Crystal & Symmetry & Case & Theory & Remark & Result \\
\hline
AsO6Sr3 & Cmc21 & - & r²SCAN and HSE06 & signs depend on the cell's orientation & piezoelectric strain coefficient (d15) 2.5 pC/N; piezoelectric strain coefficient (d24) -3.3 pC/N; piezoelectric strain coefficient (d31) 0.7 pC/N; piezoelectric strain coefficient (d32) -3.0 pC/N; piezoelectric strain coefficient (d33) -2.5 pC/N \\
Hg9Cd9Zn2Te4S16 & P2 & - & HSE06 & - & calculated least direct gap 0.99 eV; calculated band gap with spin-orbit coupling 0.87 eV \\
BaHgSe2 & Pmc21 & potassium on the barium site (K_Ba), site 2a at 0 0.39 0.32 & HSE06 & further charges may be stable & transition level above valence band (+1/-1) 0.11 eV; transition level below conduction band (+1/-1) 1.45 eV \\
ordered Ga0.75Al0.25N & Pm & - & a photovoltaic cell's simulation (drift-diffusion, with HSE06's gap and AMSET on r²SCAN's bands) & - & cell efficiency under the laser at 405 nm 0.00 % \\
AcAlH6 & R-3m & - & r²SCAN & - & mean Bader charge (Ac) 2.08 e; mean Bader charge (Al) 2.36 e; mean Bader charge (H) -0.74 e \\
sinoite (N2OSi2) & - & aluminum on the silicon site paired with aluminum on the silicon site (Al_Si–Al_Si) & HSE06 & - & binding energy (positive if they attract) (Al_Si(0) + Al_Si(+1) → Al_Si–Al_Si(+1)) 0.25 eV; binding energy (positive if they attract) (Al_Si(0) + Al_Si(0) → Al_Si–Al_Si(0)) 0.29 eV; binding energy (positive if they attract) (Al_Si(-1) + Al_Si(0) → Al_Si–Al_Si(-1)) 0.34 eV; binding energy (positive if they attract) (Al_Si(-1) + Al_Si(-1) → Al_Si–Al_Si(-2)) -0.89 eV \\
CuPd6Sb & C2/m & - & r²SCAN & - & calculated band gap with spin-orbit coupling 0.00 eV \\
CaSi8Y3 & P-4m2 & neutral silicon vacancy defect (Vac_Si) (site 2 of 4), 48-atom cell, from the pure elements & GGA-PBEsol & - & formation energy -0.26 eV \\
cubic O3Y2 & - & calcium on the yttrium site paired with germanium on the yttrium site (Ca_Y–Ge_Y) & PBE0 & the host may rearrange around Ca_Y(+1) & binding energy (positive if they attract) (Ca_Y(+1) + Ge_Y(+1) → Ca_Y–Ge_Y(+2)) 0.95 eV \\
ThReI & R-3m & - & r²SCAN+rVV10 & - & interband ε2 (0.5 eV) 7.7; interband ε2 (0.75 eV) 15; interband ε2 (1 eV) 13; interband ε2 (1.25 eV) 6.7; interband ε2 (1.5 eV) 5.7; interband ε2 (2 eV) 9.8 \\
Ca2Ta2O7 & C2/m & O vacancy, site 4i at 0.43 0 0.71, in the growth that favours it most & r²SCAN with HSE06 band edges & - & formation energy with Fermi level at valence band top (charge +2) -4.99 eV; formation energy with Fermi level at valence band top (charge +1) -2.00 eV; formation energy with Fermi level at valence band top (charge 0) 1.78 eV; formation energy with Fermi level at valence band top (charge -1) 7.22 eV; formation energy with Fermi level at valence band top (charge -2) 13.29 eV \\
B25Mg2 & P-4n2 & - & r²SCAN & may be too low, without LO-TO splitting & highest phonon frequency 1123 cm-1 \\
MoN2V & Pnnm & - & PET-MAD-S 1.6 (machine-learned potential) & - & bulk modulus 294 GPa \\
CsF4RbSr & I4mm & - & r²SCAN & - & mean Bader basin volume (Cs) 37.0 Å³; mean Bader basin volume (Rb) 28.8 Å³; mean Bader basin volume (Sr) 16.1 Å³; mean Bader basin volume (F) 18.8 Å³ \\
SSb2Se2 & R-3m & free carriers (electrons) & HSE06+SOC & - & Seebeck coefficient at 900 K (doping 1e+18 per cm³) -42 μV/K; Seebeck coefficient at 900 K (doping 1e+19 per cm³) -184 μV/K; Seebeck coefficient at 900 K (doping 1e+20 per cm³) -120 μV/K \\
Ba2O6SrTe & C2/m & - & r²SCAN shifted to the HSE06 gap & - & refractive index at 589 nm (nearly perpendicular to the bc plane) 1.89; refractive index at 589 nm (along b) 1.89; refractive index at 589 nm (at 6° from c) 1.90 \\